When ZrCu2Si2 in I4/mmm is calculated with r²SCAN, the phonon-limited resistivity at 300 K along the best direction in r2SCAN, with any correction for spin-orbit coupling is 24.61 μΩ cm.
We ran r²SCAN on Ho3Cu2Ga4 in P3m1 and found that its phonon-limited resistivity at 300 K along the best direction in r2SCAN, with any correction for spin-orbit coupling is 40.88 μΩ cm.